Within r2SCAN+U, scaled to measurement, Hf3Ca8GeO16 [P2_1/m] (ion: Mn2+) is found to have a photoluminescence (PL) emission energy of divalent manganese from r2SCAN with a Hubbard U correction of 1.78 eV. BeMgSe2 [Pna2_1] was studied in r2SCAN+U, scaled to measurement, where its photoluminescence (PL) emission energy of divalent manganese from r2SCAN with a Hubbard U correction equals 2.29 eV.